Simulation summary

compound & symmetry & system & functional & result \\
\hline
KGaZrCl$_6$ & P4$_2$nm, No. 102 & - & r²SCAN+rVV10 shifted to the HSE06 gap & direct optical absorption onset E$_{onset}$ at 1 μm⁻¹ 3.67 eV; calculated absorption onset relative to the band gap 0.03 eV; direct optical absorption onset E$_{onset}$ at 10 μm⁻¹ 3.68 eV; direct contribution to the absorption coefficient at 589 nm 0.00 per μm; maximum theoretical PV efficiency for a 0.5-micrometer-thick absorber (direct absorption only) 0.6 % \\
ordered Ga$_{0.6}$Al$_{0.4}$As$_{0.2}$P$_{0.6}$Sb$_{0.2}$ & C2, No. 5 & - & DFT-PBEsol & Ga$_3$Al$_2$P$_4$Sb–Ga$_3$Al$_2$As$_4$Sb mixing energy (Imm2 endmembers as reference) 2.645 meV/atom \\
BaAuSb$_3$ & P2$_1$/m, No. 11 & - & r²SCAN+rVV10 & ε$_1$ at 633 nm -0.63; imaginary dielectric function ε$_2$(633 nm) 16 \\
Sc$_2$CrN$_3$ & I4/mmm, No. 139 & lattice fixed to that of Sc$_2$TiN$_3$ & hybrid DFT (HSE06) & frequency of the lowest Γ-point optical mode (negative values denote imaginary frequencies) 162.7 cm-1 \\
NiAu$_3$As$_8$ & R$\bar{3}$, No. 148 & - & DFT (r2SCAN) & bulk modulus B 107 GPa \\
TlHBr & Immm & - & r²SCAN+rVV10 & distance to the convex hull 51 meV/atom; cohesive energy per atom 2.64 eV per atom; crystallographic density D$_x$ 5.81 g/cm³; formation energy with SOC -0.531 eV per atom \\
SrPt3Si & C2/m & - & DFT (r2SCAN) & Sr 4d PDOS at E$_F$ (states/eV/Sr atom) 0.22; Pt 5d PDOS at E$_F$ (states/eV/Pt atom) 0.30; Si 3p PDOS at E$_F$ (states/eV/Si atom) 0.36 \\
MgNiTiO(PO$_4$)$_2$ & Pnma, No. 62 & - & r²SCAN+U & P–O nearest-neighbor distance 1.53 Å; Ti–O nearest-neighbor distance 1.81 Å; Mg–O nearest-neighbor distance 1.98 Å; Ni–O nearest-neighbor distance 2.04 Å \\